Computed values

[r²SCAN+rVV10] P4/mmm MnIr(110) on P4/nmm WO3(001) (remark: this method failed a lab check: work of separation): work of separation = 1.32 J/m²
[r²SCAN+rVV10] Cu₂SnTe₃ (010) on Pb (110): work of separation = 0.45 J/m², shortest distance across = 2.78 Å, contact potential = 0.67 eV
[r²SCAN+rVV10] C2/m MgMoO4(110) on I-42d CuInSe2(110): work of separation = 0.326 J/m², shortest distance across = 2.26 Å, interface dipole = -0.617 eV
[r²SCAN+rVV10] cubic GeTe (110) on TlF (001): work of separation = 0.31 J/m², shortest distance across = 1.90 Å, interface dipole = 0.67 eV
[r²SCAN+rVV10] SrAgP (0001) on WSe₂ (0001): work of separation = 0.627 J/m², shortest distance across = 3.09 Å, interface dipole = -2.06 eV
[r²SCAN+rVV10] Pb (100) on YInO₃ (101̄0), lattice match 2 (remark: this method failed a lab check: work of separation): work of separation = 0.817 J/m²
[r²SCAN+rVV10] La (111) coating on Mg-ended cubic perovskite-type KMgF₃ (001) (remark: this method failed its lab check): work of separation = 0.74 J/m², work of adhesion (at most twice the metal's surface energy) = 0.74 J/m², contact angle = 97 degrees
[r²SCAN+rVV10] Pt (111) on In₆WO₁₂ (0001) (remark: this method failed a lab check: work of separation): work of separation = 1.24 J/m²
[r²SCAN+rVV10] Pt (111) on Mg₂PN₃ (100) (remark: this method failed a lab check: work of separation): work of separation = 1.97 J/m²
[r²SCAN+rVV10] Au (111) coating on β-YF3-type YF₃ (111) (remark: this method failed a lab check: a work of adhesion's change between two substrates): work of separation = 0.49 J/m², work of adhesion (at most twice the metal's surface energy) = 0.49 J/m², contact angle = 127 degrees
[r²SCAN+rVV10] BaZnO₂ (101̄0) on TiO₂ (110) (P4₂/mnm): work of separation = 1.94 J/m², shortest distance across = 1.75 Å, interface dipole = -1.83 eV
[r²SCAN+rVV10] DyH₂ (111) on SrO (100) (remark: this method failed a lab check: work of separation): work of separation = 0.501 J/m²
[r²SCAN+rVV10] P21/m Ir4Si5(100) on Fm-3m Cu(110), fit 2: work of separation = 2.89 J/m², shortest distance across = 2.35 Å, contact potential = 0.219 eV
[r²SCAN+rVV10] NbIr₃ (100) on PrMg₂ (100): work of separation = 4.06 J/m², shortest distance across = 2.57 Å, contact potential = 1.77 eV
[r²SCAN+rVV10] Ta (111) on Cd (0001): work of separation = 2.83 J/m², shortest distance across = 2.87 Å, contact potential = -0.01 eV
[r²SCAN+rVV10] NaCl (110) on SnS₂ (0001): work of separation = 0.199 J/m², shortest distance across = 3.20 Å, interface dipole = 0.0665 eV
[r²SCAN+rVV10] Cr₂AlC (0001) on Nb₂B₃ (010): work of separation = 4.75 J/m², shortest distance across = 2.45 Å, contact potential = 0.569 eV
[r²SCAN+rVV10] hexagonal BN (0001) on Li₂O (111): work of separation = 0.314 J/m², shortest distance across = 2.64 Å, interface dipole = -0.146 eV
[r²SCAN+rVV10] F-43m TaRuSb(110) on Pm-3m KMnF3(110), fit 2: work of separation = 1.41 J/m², shortest distance across = 2.03 Å, interface dipole = 0.633 eV
[r²SCAN+rVV10] SnO₂ (110) on Ag₂SiS₃ (001): work of separation = 0.501 J/m², shortest distance across = 2.28 Å, interface dipole = 0.387 eV
[r²SCAN+rVV10] Fm-3m Tl2PtCl6(111) on R-3m RbLuS2(0001): work of separation = 0.465 J/m², shortest distance across = 3.17 Å, interface dipole = 3.79 eV
[r²SCAN+rVV10] Sb₂Te (0001) on Bi₂Se₃ (0001) (remark: this method failed a lab check: work of separation): work of separation = 0.39 J/m²
[r²SCAN+rVV10] Li₃NbO₄ (110) on VFeSb (110): work of separation = 0.910 J/m², shortest distance across = 1.90 Å, interface dipole = -1.38 eV
[r²SCAN+rVV10] CaO₂ (001) on BaSnF₆ (101̄0): work of separation = 0.42 J/m², shortest distance across = 2.37 Å, interface dipole = -0.36 eV
[r²SCAN+rVV10] Fm-3m BaO(100) on C2/c ZrMo2O8(001): work of separation = 0.952 J/m², shortest distance across = 1.79 Å, interface dipole = -2.00 eV
[r²SCAN+rVV10] rhombohedral MoS₂ (0001) on BaSiN₂ (010): work of separation = 0.56 J/m², shortest distance across = 3.36 Å, interface dipole = 2.76 eV
[r²SCAN+rVV10] P63/mmc Ti3AlC2(0001) on Fm-3m SrS(100) (remark: this method failed a lab check: work of separation): work of separation = 1.10 J/m²
[r²SCAN+rVV10] TaBO₄ (100) on CoAsS (120): work of separation = 0.71 J/m², shortest distance across = 1.94 Å, interface dipole = 0.37 eV
[r²SCAN+rVV10] Se (101̄0) on BiOF (001): work of separation = 0.30 J/m², shortest distance across = 2.83 Å, interface dipole = -0.16 eV
[r²SCAN+rVV10] InN (101̄0) on ScAlN₂ (100) [wurtzite (11-20)]: work of separation = 1.70 J/m², shortest distance across = 1.90 Å, interface dipole = -0.518 eV
[r²SCAN+rVV10] K₂PtS₂ (011) on Ge (100), lattice match 2: work of separation = 0.440 J/m², shortest distance across = 2.59 Å, interface dipole = -2.61 eV
[r²SCAN+rVV10] Pd₂Si (112̄1) on V₂AlC (0001): work of separation = 4.45 J/m², shortest distance across = 2.45 Å, contact potential = 0.127 eV